Computed values

When a neutral Mo vacancy defect (next to 6 Al and 6 Pt) in Al4Mo2NbPt4 in Cm, no. 8 (33-atom supercell) is calculated with HSE (remark: doubtful: the average over energy may be far from the value at the Fermi level itself, and can even change the other way), the electronic density of states near the Fermi level (within about 0.4 eV) is 0.338 states/eV per atom.

When SiTiZr in P4/nmm, no. 129 (SL with (m, n) = (1, 1)) is calculated with AM05, the electronic density of states near the Fermi level (within about 0.4 eV) is 0.841 states/eV per atom.

We ran HSE on CuPbSeTe in Amm2, no. 38 and found that its electronic density of states near the Fermi level (within about 0.4 eV) is 0.383 states/eV per atom.

We ran r²SCAN on Ni8Ru in I4/mmm, no. 139 and found that its electronic density of states near the Fermi level (within about 0.4 eV) is 0.975 states/eV per atom, its degree of spin polarisation around EF is -57.47 %, its G_VRH is 106.8 GPa, its isotropic Young's modulus in the Voigt–Reuss–Hill (VRH) scheme is 275.9 GPa, its elastic modulus C11 is 397.3 GPa and its elastic modulus C12 is 93.66 GPa.

When a neutral Fe antisite on the Y site (16-fold site) in Fe7Si2Y3 in C2/m, no. 12 (36-atom supercell) is calculated with r²SCAN, the electronic density of states near the Fermi level (within about 0.4 eV) is 0.547 states/eV per atom, the degree of spin polarisation around EF is -29.27 %, the net spin magnetisation per cell is 45.64 Bohr magnetons and the largest local magnetic moment (spin contribution) is 3.232 Bohr magnetons.

When Al3GaN2Sb2 in Cmm2, no. 35 is calculated with mBEEF, the electronic density of states near the Fermi level (within about 0.4 eV) is 0.216 states/eV per atom.

We ran GGA-PBEsol on NiPdPt2Zr4 in Pm, no. 6 and found that its electronic density of states near the Fermi level (within about 0.4 eV) is 0.799 states/eV per atom, its G_VRH is 42.98 GPa, its isotropic Young's modulus in the Voigt–Reuss–Hill (VRH) scheme is 118.6 GPa, its maximum zone-centre phonon frequency ω_max of the modelled cell is 215.3 cm-1, its energy relative to the composition-weighted average of Zr2PtPd and Zr2PtNi in their Pmn21 forms is 1.187 meV per atom and its ν_VRH is 0.380.

We ran MS-PBEl on Ba2NiSi3 in P-62m, no. 189 and found that its electronic density of states near the Fermi level (within about 0.4 eV) is 0.347 states/eV per atom.

We ran optB86b-vdW+SOC on MnOsSi4 in P4/mmm, no. 123 and found that its electronic density of states near the Fermi level (within about 0.4 eV) is 0.393 states/eV per atom.

We ran r²SCAN+SOC on a neutral U antisite on the Sb site in uranium antimonide in Fm-3m, no. 225 (32-atom supercell) (remark: doubtful) and found that its electronic density of states near the Fermi level (within about 0.4 eV) is 1.308 states/eV per atom, its net spin magnetisation per cell is 33.72 Bohr magnetons, its largest local magnetic moment (spin contribution) is 2.421 Bohr magnetons and its maximum absolute local orbital moment is 1.594 Bohr magnetons.

We ran WC on a substitutional La impurity at the Sr site (site 1 of 2) in CoFe2O9Sr3 in P-3m1, no. 164 (sublattice concentration 1/9) and found that its electronic density of states near the Fermi level (within about 0.4 eV) is 0.324 states/eV per atom, its degree of spin polarisation around EF is -47.40 %, its net spin magnetisation per cell is 27.89 Bohr magnetons and its largest local magnetic moment (spin contribution) is 2.779 Bohr magnetons.

When a neutral Si self-interstitial in CGe4Si in I-4m2, no. 119 (30-atom supercell) is calculated with GGA-PBEsol, the electronic density of states near the Fermi level (within about 0.4 eV) is 0.086 states/eV per atom.

When a neutral C vacancy defect in CHfSZr in R3m, no. 160 (28-atom supercell) is calculated with GGA-PBEsol, the electronic density of states near the Fermi level (within about 0.4 eV) is 0.335 states/eV per atom.

When AuCuNb2V in I4mm, no. 107 is calculated with GGA-PBEsol (remark: doubtful: it relaxed to a cell whose proportions differ from the given one's by over 8%), the electronic density of states near the Fermi level (within about 0.4 eV) is 0.700 states/eV per atom and the energy relative to the composition-weighted average of Nb2VAu2 and Nb2VCu2 in their I4/mmm forms is -20.02 meV per atom.

We ran HSE on OTi4 in Pmmm, no. 47 and found that its electronic density of states near the Fermi level (within about 0.4 eV) is 0.457 states/eV per atom.

We ran N12 on MgTi3Co4 in R-3m and found that its electronic density of states near the Fermi level (within about 0.4 eV) is 0.815 states/eV per atom, its degree of spin polarisation around EF is 20.28 % and its largest local magnetic moment (spin contribution) is 0.695 Bohr magnetons.

When a substitutional Sc impurity at the Ca site in CaMgSb in I4/mmm, no. 139 (sublattice concentration 1/18) is calculated with r²SCAN, the electronic density of states near the Fermi level (within about 0.4 eV) is 0.200 states/eV per atom.

When a substitutional Mn impurity at the Ti site in C6Ti2V3Zr in C2/m, no. 12 (sublattice concentration 1/4) is calculated with GGA-PBEsol (remark: doubtful: it relaxed to a cell whose proportions differ from the given one's by over 8%), the electronic density of states near the Fermi level (within about 0.4 eV) is 0.459 states/eV per atom, the degree of spin polarisation around EF is 3.71 %, the net spin magnetisation per cell is 1.568 Bohr magnetons and the largest local magnetic moment (spin contribution) is 1.860 Bohr magnetons.

We ran MS-B86bl on HfO8TaTi2 in C2/m, no. 12 and found that its electronic density of states near the Fermi level (within about 0.4 eV) is 0.211 states/eV per atom, its degree of spin polarisation around EF is 82.50 % and its largest local magnetic moment (spin contribution) is 0.436 Bohr magnetons.

We ran HSE12s on a neutral In antisite on the Sb site (site 1 of 3) in ordered InAs0.25Sb0.75 in P3m1, no. 156 (32-atom supercell) and found that its electronic density of states near the Fermi level (within about 0.4 eV) is 0.138 states/eV per atom.

When a neutral C interstitial defect in CoRu3Sc4 in I4/mmm, no. 139 (32-atom supercell) is calculated with r²SCAN (remark: doubtful), the electronic density of states near the Fermi level (within about 0.4 eV) is 0.619 states/eV per atom.

When F substituting for C (next to 2 Ta and 4 Ti) in TaTi4C5 in I4/m (1 in 15) is calculated with HSE, the electronic density of states near the Fermi level (within about 0.4 eV) is 0.183 states/eV per atom.

When Al6Cu2FeRu3 in I4mm, no. 107 is calculated with HSE, the electronic density of states near the Fermi level (within about 0.4 eV) is 0.227 states/eV per atom.

When C2NbW in Pmm2, no. 25 (SL with (m, n) = (1, 1)) is calculated with SCAN, the electronic density of states near the Fermi level (within about 0.4 eV) is 0.556 states/eV per atom.